Formula & Space group & Method & Result \\
\hline
C$_{10}$H$_{18}$N$_{2}$O$_{5}$ & P2$_{1}$, no. 4 & r2SCAN+rVV10 & E above hull 104 meV atom⁻¹; cohesive energy (E$_{coh}$) 4.54 eV atom⁻¹; D$_{calc}$ 1.45 g/cc \\
Cr$_{3}$YBa$_{2}$O$_{7}$ & Pmmm, no. 47 & r2SCAN+U & E above hull 54 meV atom⁻¹; D$_{calc}$ 5.99 g/cc \\
Pt$_{2}$NiRb$_{2}$Se$_{4}$ & Fmmm, no. 69 & r2SCAN+rVV10 & E above hull 13 meV atom⁻¹; cohesive energy (E$_{coh}$) 4.05 eV atom⁻¹; D$_{calc}$ 6.62 g/cc; E$_{form}$ (SOC) -0.744 eV atom⁻¹ \\
K2Cr2TiS6 & C2/m & r2SCAN & E above hull 0.0 meV atom⁻¹; cohesive energy (E$_{coh}$) 4.20 eV atom⁻¹; D$_{calc}$ 2.93 g/cc \\